First-principles data

crystal; functional; remark; result
a-ZrO2 with a crystalline W3Hf overlayer, interfacial oxygen 4.5 nm⁻²; r2SCAN with HSE06 band edges; "a learned potential made the glass; doubtful"; p-type barrier height 4.059 eV
film of epitaxial SrTiO3 on Ge(100), with 0 added O atoms; r2SCAN with dielectric-dependent hybrid r2SCAN band edges; this method failed its lab check; valence band discontinuity ΔE_v (positive if higher in Ge) 2.75 eV
Hf3Ta on amorphous HfO2; r2SCAN with HSE06 band edges; "a learned potential made the glass; doubtful"; p-type barrier height 4.345 eV
film of a-Ti0.8Si0.2O2 on SiGe; r2SCAN with hybrid band edges; "a learned potential made the glass; this method failed its lab check"; valence band discontinuity ΔE_v (positive if higher in SiGe) 3.614 eV
Na/InAlAs2(110) interface; r2SCAN with HSE06 band edges; "this method failed a lab check: a barrier's change between two contacts on one III–V crystal; this method failed a lab check: a barrier's change between two nitrides or other such compounds on Si or Ge"; p-type barrier height 1.16 eV
film of a-Ge0.9Tb0.1O1.95 on GaN; r2SCAN with hybrid band edges; "a learned potential made the glass; 4f levels left out"; valence band discontinuity ΔE_v (positive if higher in GaN) 2.202 eV
a-HfSiO4 with a largely disordered Tl3Hf overlayer, interfacial oxygen 7 nm⁻²; r2SCAN with HSE06 band edges; "a learned potential made the glass; doubtful"; p-type barrier height 4.247 eV
a-ZrO2 with a crystalline W overlayer, interfacial oxygen 7 nm⁻²; r2SCAN with HSE06 band edges; "a learned potential made the glass; doubtful"; p-type barrier height 3.981 eV